Calculated properties

Ba2Mn2O5 (Pbam) was studied in r2SCAN+U, where its average on-site plus induced spin moment μs per Mn equals 4 Bohr magnetons.
Within r2SCAN+U, Na₂Ba₆Mn₂Ta₂O₁₇ (P3̄m1) is found to have an average on-site plus induced spin moment μs per Mn of 2 Bohr magnetons.
Within r2SCAN+U, ZnMnGeO4 (Pnma) is found to have an average on-site plus induced spin moment μs per Mn of 5 Bohr magnetons.
Within r2SCAN meta-GGA, Zn₂MnTe₃ (Cc) is found to have an average on-site plus induced spin moment μs per Mn of 4.92 Bohr magnetons.
Ti₃Pt (Pm3̄n) was studied in r2SCAN meta-GGA, where its average on-site plus induced spin moment μs per Ti equals 0.53 Bohr magnetons.
Within r2SCAN meta-GGA, MnCr₂S₄ (C2/m) is found to have an average on-site plus induced spin moment μs per Mn of 4.7 Bohr magnetons and an average on-site plus induced spin moment μs per Cr of 2.84 Bohr magnetons.
Within r2SCAN+U+rVV10, Mn₂PtBr₈ (C2/m) is found to have an average on-site plus induced spin moment μs per Mn of 5 Bohr magnetons.
Within r2SCAN meta-GGA, RaCuO2 (Cmcm) is found to have an average on-site plus induced spin moment μs per Cu of 0.57 Bohr magnetons.
Sr₂FeSnO₆ (P4/mmm) was studied in r2SCAN meta-GGA, where its average on-site plus induced spin moment μs per Fe equals 3.98 Bohr magnetons.
VPdSi (Pnma) was studied in r2SCAN meta-GGA, where its average on-site plus induced spin moment μs per V equals 2.08 Bohr magnetons.
Within r2SCAN meta-GGA, TiPdP (P6̄2m) is found to have an average on-site plus induced spin moment μs per Ti of 0.62 Bohr magnetons.
Within r2SCAN+rVV10, C₁₀H₁₂MnN₂O₆ (C2/c) is found to have an average on-site plus induced spin moment μs per Mn of 5 Bohr magnetons.